First-principles data

Compound, Functional, Spin moment of Ti [μB], Spin moment of Co [μB]
CsCl-type TiCo, LDA, 0.00, 0.00